First-principles data

According to r2SCAN+U, Zn₃FeO₄ [Pmn2₁, No. 31] has a cell volume of 192.3 Å³, a number of atoms in the cell of 16 and a volume per atom of 12.02 Å³. At the MACE-MPA-0 (machine-learned potential) level, gadolinium aluminate (GdAlO₃) [R3̄c, No. 167] shows a unit-cell volume (hexagonal axes) of 315.9 Å³ and a number of atoms in the cell of 30. At the DFT (r2SCAN) level, Rh₂Pt₅B [P6̄m2, No. 187] shows a cell volume V (8 atoms) of 111.0 Å³. According to r2SCAN+rVV10, Ba₂CoTaSe₆ [P3̄m1, No. 164] has a unit cell volume (Z = 1) of 250.6 Å³. At the DFT-PBE level, TeO2 [P43212] shows a volume of the unit cell (12 atoms) of 188.9 Å³. According to GAM, BaRaPdO₃ [C2/c, No. 15] has a unit cell volume of 464.6 Å³ and a number of formula units Z of 4. At the DFT (r2SCAN) level, Sn7C [Amm2] shows a cell volume V (16 atoms) of 479.3 Å³. According to DFT-PBEsol, In₂AlP₂As [P3m1, No. 156] has a cell volume V of 146.8 Å³ and a number of atoms in the cell of 6. According to SG4, Ga₃Al₅N₇P [P3m1, No. 156] has a unit cell volume of 186.8 Å³, a number of formula units Z of 1 and a volume per atom of 11.67 Å³. At the HSEsol level, Zr3Al [Pm-3m] shows a unit cell volume (Z = 1) of 81.40 Å³. At the DFT (LDA) level, SnSSe [P3m1] shows a unit cell volume (Z = 2) of 138.6 Å³ and a volume per atom of 23.11 Å³. At the r2SCANh level, SrWON₂ [Pna2₁, No. 33] shows a cell volume V (Z = 4) of 260.6 Å³ and a volume per atom of 13.03 Å³. At the r2SCAN+rVV10 level, Pb₅SeTe₄ [R3m, No. 160] shows a unit cell volume (hexagonal axes) of 1274 Å³ and a number of formula units Z of 3. According to PBEsol+D3(BJ), β-diantimony tetroxide [C2/c, No. 15] has a unit cell volume of 300.3 Å³, a number of atoms in the cell of 24 and a volume per atom of 12.51 Å³. According to MACE-MPA-0 (machine-learned potential), YGa₂AlN₄ [Pm, No. 6] has a cell volume V (Z = 1) of 103.4 Å³. At the r2SCAN+rVV10 level, LiMnCl₃ [R3̄, No. 148] shows a volume of the unit cell (hexagonal axes, 30 atoms) of 602.3 Å³ and a volume per atom of 20.08 Å³. According to DFT-PBE, K₆TaNbSe₁₆ [C2, No. 5] has a conventional cell volume (48 atoms) of 1524 Å³. At the PET-OMat-S (machine-learned potential) level, FeCoPt₄ [P2₁/m, No. 11] shows a cell volume V (12 atoms) of 173.6 Å³ and a volume per atom of 14.46 Å³. According to DFT (r2SCAN), Ba2Zn3AlGe4 [P-4m2] has a unit cell volume of 218.2 Å³ and a number of atoms in the cell of 10. At the DFT (r2SCAN) level, La3Zn3Ge2SbO14 [P321] shows a cell volume V (Z = 1) of 315.6 Å³. According to PET-OMat-S (machine-learned potential), gamma titanium aluminide has a conventional cell volume of 32.46 Å³ and a number of atoms in the cell of 2. At the DFT (r2SCAN) level, Cs2Se2O5 [C2/c] shows a cell volume (Z = 4) of 831.6 Å³. According to r2SCAN+rVV10, CsLa₂CuS₄ [C2/m, No. 12] has a volume of the unit cell of 454.6 Å³ and a number of atoms in the cell of 16. At the PET-OMAD-S+D3(BJ) (machine-learned potential) level, C₁₆H₄I₄N₄ [P1̄, No. 2] shows a volume of the conventional unit cell of 388.7 Å³ and a number of formula units Z of 1.